PBEsol gives double perovskite Cs2AgInBr6 [Fm-3m] a cell volume (40 atoms) of 1303 Å³ and a volume per atom of 32.57 Å³.